DFT results

ordered LiBr0.8Cl0.2 (P3m1) | r²SCAN shifted to the HSE06 gap | energy at which direct absorption first reaches 1 per micrometre: 6.27 eV | calculated excess of the optical onset over the energy gap: 0.17 eV | energy at which direct absorption first reaches 10 per micrometre: 6.99 eV | α_dir(589 nm): 0.00 per μm | ideal PCE at 0.5 μm absorber thickness (direct transitions only): 0.0 %
Br8CdGe3 (R-3m) | r²SCAN+rVV10 shifted to the HSE06 gap | energy at which direct absorption first reaches 1 per micrometre: 3.41 eV | calculated excess of the optical onset over the energy gap: 0.19 eV | energy at which direct absorption first reaches 10 per micrometre: 3.77 eV | α_dir(589 nm): 0.00 per μm | ideal PCE at 0.5 μm absorber thickness (direct transitions only): 1.6 %
BiCl6Cs2Rb (P21/c) | r²SCAN shifted to the HSE06 gap+SOC | energy at which direct absorption first reaches 1 per micrometre: 3.92 eV | calculated excess of the optical onset over the energy gap: 0.02 eV | energy at which direct absorption first reaches 10 per micrometre: 3.95 eV | α_dir(589 nm): 0.00 per μm | ideal PCE at 0.5 μm absorber thickness (direct transitions only): 0.1 %
ordered Mg0.75Zn0.25O (P4/mmm) | r²SCAN shifted to the HSE06 gap | energy at which direct absorption first reaches 1 per micrometre: 5.40 eV | calculated excess of the optical onset over the energy gap: 0.87 eV | energy at which direct absorption first reaches 10 per micrometre: 5.95 eV | α_dir(589 nm): 0.00 per μm | ideal PCE at 0.5 μm absorber thickness (direct transitions only): 0.0 %